First-principles data

Ti8HgPb7O24 in P4mm, No. 99 | B3LYP | unit cell volume: 569.2 Å³ | number of atoms in the cell: 40 | volume per atom: 14.23 Å³
AsInS2 in R3m, No. 160 | TPSSh | unit cell volume (hexagonal axes, 12 atoms): 273.9 Å³
Mo2SiO7 in C2, No. 5 | r2SCAN+rVV10 | unit cell volume (Z = 8): 960.8 Å³
CdZnSe2 in P63mc | GGA-PBEsol | unit cell volume: 201.2 Å³ | number of atoms in the cell: 8 | volume per atom: 25.15 Å³
PdPt2CoGe2 in P-6m2 | MACE-MPA-0 (machine-learned potential) | unit cell volume: 86.73 Å³ | number of formula units Z: 1
SnCaSrO4 in Cmcm, No. 63 | r²SCAN | unit cell volume: 402.1 Å³ | number of atoms in the cell: 28
ZnCd2Te3 in I-4m2, No. 119 | LDA | unit cell volume: 370.6 Å³ | number of formula units Z: 2 | volume per atom: 30.89 Å³
ScCaB4 in P6/mmm, No. 191 | revTPSS | unit cell volume: 65.92 Å³ | number of formula units Z: 1
GaY3N in Pm-3m, No. 221 | SevenNet-0 (machine-learned potential) | unit cell volume (Z = 1): 107.9 Å³
MgTlF3 in R-3, No. 148 | r2SCANh | unit cell volume (hexagonal axes, 30 atoms): 537.0 Å³
zinc-blende CdSe in F-43m | r²SCAN | unit cell volume (Z = 4): 231.3 Å³
BaKSb in F-43m, No. 216 | SOGGA | unit cell volume (12 atoms): 535.1 Å³